Computed values

Al1 Bi2 O6 Ti1 (space group #225) by DFT (PBEsol) -> cell volume 454.2 Å³, number of formula units Z 4
H2 O6 P2 Zr1 (space group #164) by r²SCAN+rVV10 -> cell volume (Z = 1) 135.6 Å³, volume per atom 12.33 Å³
As1 Ba1 Na1 (space group #129) by r²SCAN+rVV10 -> cell volume (Z = 2) 178.9 Å³
Ba4 Ga1 (space group #87) by DFT (r2SCAN) -> cell volume 510.0 Å³, number of atoms in the cell 10, volume per atom 51.00 Å³
VRuCoPd (space group Pmmm) by hybrid DFT (HSE06) -> cell volume 50.22 Å³, number of atoms in the cell 4
CdGa2SiAs4 (space group I-42m) by PET-OMat-S+D3(BJ) (machine-learned potential) -> cell volume 374.8 Å³, number of formula units Z 2
Al2 As4 Ga2 In1 P1 (space group #8) by PBEsol0 -> cell volume 456.3 Å³, number of formula units Z 2
Ba1 F2 I2 Sr1 (space group #166) by vdW-DF-C09 -> cell volume (hexagonal axes) 525.4 Å³, number of formula units Z 3, volume per atom 29.19 Å³
Fe4 Ga8 Lu1 (space group #139) by DFT (r2SCAN) -> cell volume (Z = 2) 379.3 Å³, volume per atom 14.59 Å³
Ca3Ag3Mg4F17 (space group Pmc21) by r²SCAN+rVV10 -> cell volume 656.6 Å³, number of formula units Z 2
Fe1 O8 Pb2 Pu1 (space group #65) by r²SCAN+U -> cell volume (Z = 2) 320.6 Å³
H1 O1 S1 Y1 (space group #11) by DFT (r2SCAN) -> cell volume 124.1 Å³, number of atoms in the cell 8
As2 Ga2 In1 Sb1 (space group #8) by PET-OMAD-S (machine-learned potential) -> cell volume 316.0 Å³, number of formula units Z 2
zircon-type LuPO4 (space group I41/amd) by B3LYP -> cell volume 283.0 Å³, number of formula units Z 4, volume per atom 11.79 Å³
K2SrBr3Cl (space group C2) by DFT (r2SCAN) -> cell volume (Z = 4) 876.4 Å³, volume per atom 31.30 Å³
CdZn2S3 (space group P31m) by DFT (PBEsol) -> cell volume (12 atoms) 251.2 Å³, volume per atom 20.93 Å³
CsLiSO4 (space group Pnma) by optB88-vdW -> cell volume 449.4 Å³, number of atoms in the cell 28
Ba3Dy2Ag2O5Te2 (space group I4/mmm) by r²SCAN+rVV10 -> cell volume (Z = 2) 587.7 Å³
Hg1 Te3 Zn2 (space group #9) by hybrid DFT (HSE06) -> cell volume (24 atoms) 742.3 Å³, volume per atom 30.93 Å³
Cl6 Ni1 Rb1 W1 (space group #26) by r²SCAN+U+rVV10 -> cell volume (Z = 2) 496.4 Å³
S8 Sn4 Tl1 (space group #12) by r²SCAN+rVV10 -> cell volume (26 atoms) 726.7 Å³
HfPdPtGa (space group F-43m) by DFT (r2SCAN) -> cell volume (16 atoms) 261.6 Å³, volume per atom 16.35 Å³
Ga2 Pb1 Rb2 Sn1 (space group #99) by DFT (r2SCAN) -> cell volume (Z = 1) 200.3 Å³
ordered Mg0.25Cd0.75Se0.25Te0.25S0.5 (space group #38) by BEEF-vdW -> cell volume (16 atoms) 468.5 Å³
Be1 Pb1 S1 Se1 (space group #156) by rev-vdW-DF2 -> cell volume (Z = 1) 97.06 Å³
ordered CdS0.5Se0.5 (space group #115) by DFT (PBEsol) -> cell volume 105.9 Å³, number of atoms in the cell 4, volume per atom 26.48 Å³
B6 Ti2 W1 (space group #166) by DFT (r2SCAN) -> cell volume (hexagonal axes, 27 atoms) 229.8 Å³
Co2 Ge2 Sr1 (space group #139) by DFT (r2SCAN) -> cell volume (Z = 2) 174.5 Å³
LiMnAs (space group P4/nmm) by SevenNet-l3i5 (machine-learned potential) -> cell volume 93.78 Å³, number of atoms in the cell 6, volume per atom 15.63 Å³
Al4 Fe3 Ir1 (space group #47) by DFT (r2SCAN) -> cell volume (Z = 1) 102.5 Å³
C5 Pb1 Si5 Sn1 (space group #156) by DFT (PBEsol) -> cell volume 166.8 Å³, number of formula units Z 1, volume per atom 13.90 Å³
γ-Ge3N4 (space group #227) by DFT (r2SCAN) -> cell volume (56 atoms) 561.1 Å³